Computed values

Calculations on Cl₂MgO₄ (#2) with the RPA on parting layers (on PBE's orbitals, with r2SCAN+rVV10's spacing and relaxation) yield an exfoliation energy by the RPA of 12.6 meV/Å².

Calculations on FLiO₃S (#12) with the RPA on parting layers (on PBE's orbitals, with r2SCAN+rVV10's spacing and relaxation) yield an exfoliation energy by the RPA of 7.6 meV/Å².